First-principles data

orthorhombic CrMoAs2 [Pmc2_1, #26] by HSEsol → average DOS within approximately ±0.2 eV of the Fermi level 0.423 states/eV per atom
tetragonal triuranium silicide by HSE06 (remark: doubtful: the average over energy may be far from the value at the Fermi level itself, and can even change the other way) → average DOS within approximately ±0.2 eV of the Fermi level 1.009 states/eV per atom
tetragonal SnGe3Pb6 [I-4m2, #119], under biaxial strain of +3% in the (001) plane, other dimensions fixed by v2-sregTM → average DOS within approximately ±0.2 eV of the Fermi level 0.243 states/eV per atom
tetragonal TiNbAu [P4/nmm, #129] by HSE06 → average DOS within approximately ±0.2 eV of the Fermi level 0.685 states/eV per atom
VW2Ge3Si3 [I4mm], (110) surface, 6.8 Å film by PBEsol → average DOS within approximately ±0.2 eV of the Fermi level 0.821 states/eV per atom
tetragonal Au4Sn2BiSb [I-4m2, #119] by rMS-RPBEl → average DOS within approximately ±0.2 eV of the Fermi level 0.407 states/eV per atom
rhombohedral ZrV3C4(11-20) [R-3m, #166], 7.5 Å thin film by LDA → average DOS within approximately ±0.2 eV of the Fermi level 0.492 states/eV per atom
L12 CrPt3, under biaxial strain of +0.75% in the (001) plane by r2SCAN → average DOS within approximately ±0.2 eV of the Fermi level 1.262 states/eV per atom, ⟨vF⟩ 3.075 10⁵ m/s, degree of spin polarisation around EF 50.34 %, maximum spin magnetic moment on a single atom 3.201 μB, energy difference ΔE with respect to the unstrained lattice 1.529 meV atom⁻¹, ⟨σ∥⟩ (tension positive) 2.170 GPa [experimental value: unstrained CrPt3 (Pm-3m): ordered moment 2.22 μB (for Cr, 300 K, ordered alloy)]
orthorhombic Mo2AsP [Imm2, #44] by HSE06 → average DOS within approximately ±0.2 eV of the Fermi level 0.458 states/eV per atom, ⟨vF⟩ 4.747 10⁵ m/s
trigonal Co2Ga3 [P-3m1, #164] by PBEsol → average DOS within approximately ±0.2 eV of the Fermi level 0.824 states/eV per atom, Voigt–Reuss–Hill shear modulus 75.34 GPa, E_Hill 194.8 GPa, elastic constant C11 256.6 GPa, elastic constant C12 116.0 GPa, elastic constant C13 84.21 GPa
SrPd2In [R-3m] by TASK → average DOS within approximately ±0.2 eV of the Fermi level 0.423 states/eV per atom
orthorhombic CdYAl4 [Immm, #71] by WC → average DOS within approximately ±0.2 eV of the Fermi level 0.326 states/eV per atom
tetragonal SrRuGa3 [I4mm, #107] by HSE06 → average DOS within approximately ±0.2 eV of the Fermi level 0.438 states/eV per atom
cubic TiTa3 [Fm-3m, #225] by r2SCAN → average DOS within approximately ±0.2 eV of the Fermi level 1.656 states/eV per atom, ⟨vF⟩ 4.201 10⁵ m/s
rhombohedral NbV3Te8 [R-3m, #166], free-standing 2D crystal, 1L by LDA → average DOS within approximately ±0.2 eV of the Fermi level 0.610 states/eV per atom, degree of spin polarisation around EF 15.02 %, maximum spin magnetic moment on a single atom 1.009 μB
trigonal W2HfSi2C5 [P3m1, #156] by WC → average DOS within approximately ±0.2 eV of the Fermi level 0.538 states/eV per atom
orthorhombic MgHg3Se3Te [Pmm2, #25] by HSE06 → average DOS within approximately ±0.2 eV of the Fermi level 0.241 states/eV per atom
ZrNiPdSi2 [I-4m2] by r2SCAN → average DOS within approximately ±0.2 eV of the Fermi level 0.558 states/eV per atom, Voigt–Reuss–Hill shear modulus 74.35 GPa, E_Hill 195.7 GPa, elastic constant C11 243.0 GPa, elastic constant C12 125.0 GPa, elastic constant C13 144.9 GPa
tetragonal TaZr2 [I4/mmm, #139] by optB86b-vdW → average DOS within approximately ±0.2 eV of the Fermi level 1.651 states/eV per atom
tetragonal VPdSi2 [P4/mmm, #123] by SG4 → average DOS within approximately ±0.2 eV of the Fermi level 0.641 states/eV per atom, ⟨vF⟩ 4.180 10⁵ m/s, direction-averaged Drude plasma frequency 5.717 eV, Drude plasma frequency for light polarized in the basal plane 6.197 eV, Drude plasma energy ħω_p along the c axis 4.611 eV, ⟨ρλ⟩ (orientational average) 8.217 10⁻¹⁶ Ω m²
monoclinic MgCuAgZn6 [Cm, #8], under biaxial strain of +0.75% in the (010) plane by r²SCAN+D3(BJ) → average DOS within approximately ±0.2 eV of the Fermi level 0.251 states/eV per atom
rhombohedral CdGaBiTe [R3m, #160] by LDA → average DOS within approximately ±0.2 eV of the Fermi level 0.035 states/eV per atom
orthorhombic NbIr2 [Cmcm, #63] by PBEsol → average DOS within approximately ±0.2 eV of the Fermi level 0.852 states/eV per atom
Ta2W2MoN5 [P3m1], +2.4% uniaxial strain along [0001] by r2SCAN → average DOS within approximately ±0.2 eV of the Fermi level 0.420 states/eV per atom, energy difference ΔE with respect to the unstrained lattice 9.878 meV atom⁻¹, tension-positive uniaxial stress 13.29 GPa
PtAl, (110)-oriented film, roughly 9 angstroms thick by optB88-vdW → average DOS within approximately ±0.2 eV of the Fermi level 0.391 states/eV per atom
MoNbAl6 [C2/m] by LAK → average DOS within approximately ±0.2 eV of the Fermi level 0.147 states/eV per atom, degree of spin polarisation around EF 13.91 %, maximum spin magnetic moment on a single atom 0.603 μB
tetragonal PdAu6Al [I4/mmm, #139] by PBEsol → average DOS within approximately ±0.2 eV of the Fermi level 0.299 states/eV per atom, Voigt–Reuss–Hill shear modulus 34.67 GPa, E_Hill 97.47 GPa, elastic constant C11 204.0 GPa, elastic constant C12 168.6 GPa, elastic constant C13 152.5 GPa
trigonal Ta2V3C2N3 [P3m1, #156] by AM05 → average DOS within approximately ±0.2 eV of the Fermi level 0.582 states/eV per atom
Sn4SiGe3 [R3m] by PBEsol → average DOS within approximately ±0.2 eV of the Fermi level 0.135 states/eV per atom
Ti2IrN [R-3m] by WC → average DOS within approximately ±0.2 eV of the Fermi level 0.719 states/eV per atom, ⟨vF⟩ 3.692 10⁵ m/s
tetragonal BaMn2Sn2 [I4/mmm, #139], sheared by +2.25% between the [100] and [001] axes by HISS → average DOS within approximately ±0.2 eV of the Fermi level 0.108 states/eV per atom, maximum spin magnetic moment on a single atom 4.645 μB, energy difference ΔE with respect to the unstrained lattice 1.692 meV atom⁻¹, tangential stress 0.872 GPa
trigonal SnWSSe3 [P3m1, #156] by rev-vdW-DF2 → average DOS within approximately ±0.2 eV of the Fermi level 0.267 states/eV per atom